Computed values

Task: estimate the r2SCAN+rVV10 result for trigonal HfS₂(0001) with a tetragonal TaO₂(100) overlayer (remark: this method failed a lab check: work of separation).
Answer: work of separation 0.24 J/m²

Q: What does r2SCAN+rVV10 give for hexagonal GaN(11-20) with a spinel MgSc₂S₄(100) overlayer?
A: The work of separation is 0.975 J/m², the minimum distance across the interface d_min is 2.02 Å and the interface dipole potential step ΔV is 0.433 eV.

Q: What does r2SCAN+rVV10 give for Fm-3m Au(111) on Fm-3m Rb2TeCl6(111), fit 2 (remark: this method failed a lab check: work of separation)?
A: The work of separation is 0.386 J/m².

Task: estimate the r2SCAN+rVV10 result for rhombohedral InF₃(10-14) with a cubic LiCl(100) overlayer.
Answer: work of separation 0.669 J/m², minimum distance across the interface d_min 1.79 Å and interface dipole potential step ΔV -1.67 eV

Q: What does r2SCAN+rVV10 give for cubic GaP(110) with a cubic SrTiO₃(110) overlayer?
A: The work of separation is 1.24 J/m², the minimum distance across the interface d_min is 1.98 Å and the interface dipole potential step ΔV is -1.51 eV.

Task: estimate the r2SCAN+rVV10 result for zircon-type ZrSiO₄(100) with a trigonal TiS₂(0001) overlayer.
Answer: work of separation 0.391 J/m², minimum distance across the interface d_min 2.87 Å and interface dipole potential step ΔV -0.186 eV

Q: What does r2SCAN+rVV10 give for Pnma GdGaO3(001) on Fd-3m Si(110)?
A: The work of separation is 2.08 J/m², the minimum distance across the interface d_min is 1.77 Å and the interface dipole potential step ΔV is -1.85 eV.

Task: estimate the r2SCAN+rVV10 result for cubic TiCoSb(100) with a cubic NaBr(100) overlayer.
Answer: work of separation 0.902 J/m², minimum distance across the interface d_min 2.65 Å and interface dipole potential step ΔV -1.71 eV

Task: estimate the r2SCAN+rVV10 result for Fm-3m Pd(110) on Ibam V6Si5(011).
Answer: work of separation 4.61 J/m², minimum distance across the interface d_min 2.25 Å and contact potential Vc 1.02 eV

Task: estimate the r2SCAN+rVV10 result for L12 VRh₃(110) with a rutile RuO₂(100) overlayer.
Answer: work of separation 3.39 J/m², minimum distance across the interface d_min 1.78 Å and contact potential Vc 1.46 eV

Task: estimate the r2SCAN+rVV10 result for orthorhombic GeAsSe(001) with a trigonal MgBr₂(0001) overlayer.
Answer: work of separation 0.187 J/m², minimum distance across the interface d_min 3.70 Å and interface dipole potential step ΔV -0.0586 eV

Task: estimate the r2SCAN+rVV10 result for tetragonal Sm₂O₂Te(101) with a hexagonal BaAgP(0001) overlayer, fit 3.
Answer: work of separation 1.30 J/m², minimum distance across the interface d_min 2.53 Å and interface dipole potential step ΔV -0.559 eV

Q: What does r2SCAN+rVV10 give for cubic Si(110) with a cubic KZnF₃(110) overlayer, fit 3?
A: The work of separation is 1.66 J/m², the minimum distance across the interface d_min is 1.66 Å and the interface dipole potential step ΔV is 0.222 eV.

Task: estimate the r2SCAN+rVV10 result for β-TeO₃(0001) with a rhombohedral Ga₂O₃(0001) overlayer.
Answer: work of separation 2.95 J/m², minimum distance across the interface d_min 1.83 Å and interface dipole potential step ΔV -0.107 eV

Q: What does r2SCAN+rVV10 give for anti-Ruddlesden-Popper Ca₄P₂O(001) with a hexagonal MgTe(10-10) overlayer?
A: The work of separation is 0.73 J/m², the minimum distance across the interface d_min is 2.51 Å and the interface dipole potential step ΔV is 1.56 eV.

Q: What does r2SCAN+rVV10 give for tetragonal PtS(101) with a rhombohedral CdCl₂(0001) overlayer?
A: The work of separation is 0.351 J/m², the minimum distance across the interface d_min is 2.40 Å and the interface dipole potential step ΔV is -0.0672 eV.

Q: What does r2SCAN+rVV10 give for hexagonal BaAg₅(0001) with a rhombohedral PdCoO₂(0001) overlayer, fit 2?
A: The work of separation is 3.49 J/m², the minimum distance across the interface d_min is 2.14 Å and the contact potential Vc is 4.77 eV.

Task: estimate the r2SCAN+rVV10 result for zinc-blende ZnTe(100) with a defect chalcopyrite ZnAl₂Te₄(100) overlayer.
Answer: work of separation 1.30 J/m², minimum distance across the interface d_min 2.58 Å and interface dipole potential step ΔV -0.324 eV

Task: estimate the r2SCAN+rVV10 result for Fm-3m SrF2(110) on I4/mmm Ba2SnO4(001), fit 2.
Answer: work of separation 0.478 J/m², minimum distance across the interface d_min 2.68 Å and interface dipole potential step ΔV 0.593 eV

Task: estimate the r2SCAN+rVV10 result for cubic Dy₂O₃(110) with a cubic SiGe(110) overlayer.
Answer: work of separation 1.88 J/m², minimum distance across the interface d_min 1.68 Å and interface dipole potential step ΔV 2.48 eV

Task: estimate the r2SCAN+rVV10 result for I4/m Ti5Se4(100) on Fm-3m Co2MnSi(110).
Answer: work of separation 1.48 J/m², minimum distance across the interface d_min 2.19 Å and contact potential Vc -1.37 eV

Task: estimate the r2SCAN+rVV10 result for Fm-3m NdS(100) on Fm-3m Pt(100).
Answer: work of separation 3.62 J/m², minimum distance across the interface d_min 3.00 Å and contact potential Vc -3.22 eV

Q: What does r2SCAN+rVV10 give for tetragonal BaTiO₃(100) with a hexagonal CdS(10-10) overlayer?
A: The work of separation is 0.721 J/m², the minimum distance across the interface d_min is 2.22 Å and the interface dipole potential step ΔV is 0.846 eV.

Q: What does r2SCAN+rVV10 give for the ZnO(10−10) (wurtzite type)/Ru(0001) interface (remark: this method failed a lab check: a work of adhesion's change between two substrates)?
A: The work of separation is 1.95 J/m², the metal–substrate work of adhesion Wa (not exceeding 2σ_metal) is 1.95 J/m² and the contact angle is 114 degrees.